Computed values

At the r²SCAN level, the Ba-Ca-Ni compound Ba2Ca4Ni (I4/mmm, tetragonal) shows a net magnetization of 0.06 μ_B/atom.
According to r²SCAN, the Ru 3d photoelectron line of gallium ruthenium oxide GaRuO4 (P2_1/c, monoclinic) (reference: ruthenium, in space group 194) has an initial-state contribution to the core-level shift of 1.55 eV.
At the r2SCAN+SOC level, Ba6Ge2NF (P21/c) (remark: The undoped crystal's own electrons and holes change the coefficient by 10 μV/K or more up to 10¹⁸ per cm³ at 600 K and up to 10¹⁹ at 900 K, and the second set's often at heavier doping and lower temperature too. Those values hang on the gap, and on giving electrons and holes the same relaxation time. r2SCAN usually makes a gap too narrow. HSE06 gives these bands a gap of 0.78 eV) shows an intrinsic σ/τ at 300 K of 1.8e-05 ×10¹⁸ per Ω m s, an intrinsic σ/τ at 600 K of 0.020 ×10¹⁸ per Ω m s and an intrinsic σ/τ at 900 K of 0.26 ×10¹⁸ per Ω m s.
At the r²SCAN level, the dilute limit of Hf doping in L12 TiPt3 (Pm-3m, cubic) (remark: it replaces Ti; with a chemical potential of -3.2 eV for the replaced atom) shows a heat of solution with respect to the pure elemental solute of -4.00 eV.